DFT results

[r2SCAN] Ca3Sc2HfAs6 in C2/m, #12: maximum ρλ over the transport axes = 44.2 ×10⁻¹⁶ Ω m²
[r2SCAN] CaRh2Si in P63/mmc: maximum ρλ over the transport axes = 31.5 ×10⁻¹⁶ Ω m²
[r2SCAN] La3Mg3PtIn2 in P-62m: maximum ρλ over the transport axes = 25.0 ×10⁻¹⁶ Ω m²
[r2SCAN] Sc4Pt2Sn in P63/mmc, #194: maximum ρλ over the transport axes = 39.8 ×10⁻¹⁶ Ω m²